Computed values

Calculations on NiPa4O10 (P-1) with r2SCAN+U yield a local magnetic moment on Ni of 1.29 μB. With r2SCAN+rVV10, we obtain for BaGeO3 (P212121) a formation energy of -2.5 eV/atom. Calculations on Cr2LaSi2C (#123) (uniaxial [001] strain of +1%) with PBEsol yield a lowest Γ-point phonon frequency excluding acoustic modes (imaginary reported as negative) of 164.1 cm-1. Calculations on MgBaGeSe4 (#11) with r2SCAN+rVV10 yield an E above hull of 94 meV atom⁻¹, a cohesive energy of 3.91 eV/atom and a mass per unit volume of 4.75 g/cc. With HSE12s, we obtain for a (110) film of V-Mo compound V2Mo (about 11 Å thick, with germanium in place of the outermost vanadium) a work function of 4.2 eV. Calculations on MnO2 (manganese oxide) (#84) with r2SCAN+U yield a shear modulus μ of 33.5 GPa, a Young's modulus (Y) of 89.9 GPa, a Poisson's ratio ν of 0.34, a mass per unit volume of 3.46 g/cc, a bulk modulus (K) of 91.9 GPa and a universal anisotropy index A^U of 28. In the lab, MnO2 (phase not stated) shows a density of 5.08 g/cm³. In the lab, MnO2 (pyrolusite, P42/mnm) shows a bulk modulus of 260 GPa (isothermal). Calculations on zabuyelite (Li2CO3) with r2SCAN yield an E above hull of 0.0 meV atom⁻¹, a cohesive energy of 5.24 eV/atom and a mass per unit volume of 2.12 g/cc. As measured, it has a density of 2.11 g/cm³ (273 K). With r2SCAN, we obtain for ZnCuSeS (#160) a S quadrupolar coupling constant C_Q (absolute value) of 0.894 MHz and a highest NQR transition frequency for S of 0.447 MHz. Calculations on the (110) face of La-Co-Ni compound LaCoNi4 (#65) with the study of a molecule's splitting in DFT (r2SCAN, on a path from the gas that only a learned potential relaxed) (remark: on the LaNi side of (110)) yield a r2SCAN H2S(g) dissociative chemisorption barrier of 0.00 eV. Calculations on BaGeSiS4 (#11) (at a temperature of 300 K) with r2SCAN+rVV10 yield a single-grain lattice thermal conductivity κ_l (a axis, 100 nm grain) of 1.2 W/(m·K), an intragrain lattice thermal conductivity along b for a grain size of 100 nm of 2.1 W/(m·K) and a κ_L along c in a single 100 nm grain of 0.86 W/(m·K). Calculations on the Pa-Os-Al compound PaOsAl2 (#225) with r2SCAN yield a magnetization M of 0.0 μ_B/atom. Calculations on EuNH (#62) with HSE06 yield a calculated electronic band gap of 0.1 eV. With r2SCAN with HSE06 band edges, we obtain for a H_i center in SrVO5SeF (#61) (defect formation energy minimized over growth conditions) (remark: further charges may be stable) a formation energy at the VBM for charge state +1 of -1.98 eV, a formation energy at the VBM for charge state 0 of 0.46 eV and a formation energy at the VBM for charge state -1 of 5.40 eV. Calculations on the Ti-Nb-In compound Ti4Nb5In2 (#12) with r2SCAN yield a C11 of 173 GPa, a C12 of 127 GPa, a C13 of 95.5 GPa, a C22 of 169 GPa, a C23 of 118 GPa and a C33 of 182 GPa. Calculations on CaPdAlGe2 (calcium palladium aluminum germanide) (#119) with r2SCAN yield a mean net atomic charge of Ca from Bader analysis of 1.39 e, a mean net atomic charge of Pd from Bader analysis of -0.81 e, a mean net atomic charge of Al from Bader analysis of 1.76 e and a mean net atomic charge of Ge from Bader analysis of -1.17 e. Calculations on Rb6BrCl2F3 (C2/m) with r2SCAN+rVV10 yield an electron m* at 18° relative to [10−1] of 0.43 m0, an electron m* at 23° relative to [101] of 0.45 m0 and an electron effective mass along [010] of 0.46 m0. Calculations on the Ta-Pd compound TaPd (#129) ((001) in-plane biaxial strain of +1.5%) with PBEsol+DMFT yield a calculated electronic band gap of 0.0 eV. Calculations on the Sc-Hf-Zn-Ga compound ScHfZnGa (#99) with r2SCAN yield a ρλ along the worst axis of 51.1 ×10⁻¹⁶ Ω m² and a current spin polarisation P of -9 %. Calculations on Sr3PbNiO6 (strontium lead nickel oxide) (#167) (at a temperature of 300 K) with r2SCAN+U yield an a-axis lattice thermal conductivity of 3.8 W/(m·K), a b-axis lattice thermal conductivity of 3.8 W/(m·K) and a κ_lat (c axis) of 5.7 W/(m·K). With r2SCAN, we obtain for Ti13Sn8N7 (titanium tin nitride) (#166) a mass per unit volume of 6.65 g/cc, a decomposition energy (negative if stable) of 49 meV atom⁻¹ and a total density of states (TDOS) at E_F of 0.69 per eV per atom. Calculations on the Cr-Ni-Zn compound CrNi5Zn4 (#123) with r2SCAN yield a ρλ along the worst axis of 21.9 ×10⁻¹⁶ Ω m². Calculations on a Li_Sn center in SnO (tin oxide) (#31) (defect formation energy minimized over growth conditions) with r2SCAN+rVV10 with HSE06 band edges (remark: further charges may be stable) yield a defect formation energy E^f for a mid-gap Fermi level of 0.85 eV. Calculations on Ba2Pt3AgGe4 (barium platinum silver germanide) (#115) with r2SCAN yield an ε_2^inter(0.5 eV) of 55, an ε_2^inter(0.75 eV) of 48, an ε_2^inter(1 eV) of 31, an ε_2^inter(1.25 eV) of 23, an ε_2^inter(1.5 eV) of 18 and an ε_2^inter(2 eV) of 12. Calculations on Sr8Ag2N (C2/m) with r2SCAN+rVV10 yield a bulk modulus B of 19 GPa. With r2SCAN+rVV10, we obtain for the Rb-Ba-Mg-Bi compound Rb2BaMgBi2 (#26) an electron occupation of the 4p subshell per rubidium atom of 6.0, a Rb 4p-band center vs. VBM (occupied states) of -12.41 eV, an electron occupation of the 5p subshell per barium atom of 6.0, a Ba 5p-band center vs. VBM (occupied states) of -13.46 eV, an electron occupation of the 6s subshell per bismuth atom of 1.8 and a Bi 6s-band center vs. VBM (occupied states) of -9.65 eV. Calculations on Li2MnNpS4 (lithium manganese neptunium sulfide) (#10) with r2SCAN shifted to the HSE06 gap yield a refractive index at 589 nm at 37° to the c axis of 2.70, a real part of the refractive index for E ∥ b at 589 nm of 3.04 and a real part of the refractive index at 589 nm with the electric field 18° off the a axis of 3.48. Calculations on a nearest-neighbor O_P–V_In pair in cubic InP (#216) with HSE06 (remark: O_P–v_In can rearrange into a lower defect; v_In(0) can rearrange into a lower defect; the host may rearrange around v_In(0); v_In can rearrange into a lower defect) yield an E_bind for neutral defects (positive = bound) of 2.01 eV. Calculations on AgMg on amorphous HfO2 with r2SCAN (remark: a learned potential made the glass; this method failed a lab check: effective work function on HfO₂) yield an eWF of 3.42 eV. With r2SCAN + spin-orbit coupling, we obtain for Zr2RuPtBi2 (I-42d) a VB spin splitting of 0.00 meV and a conduction-band spin splitting Δ_c of 0.00 meV. Calculations on RbLuZnS3 (Cmcm) with r2SCAN + spin-orbit coupling yield a r2SCAN+SOC band gap of 3.05 eV. With r2SCAN, we obtain for Li2Zn3SnS6 (lithium zinc tin sulfide) (#113) a bulk modulus B of 52 GPa. With r2SCAN, we obtain for La5Nb2O12 (lanthanum niobium oxide) (#12) a C46 of 5.9 GPa.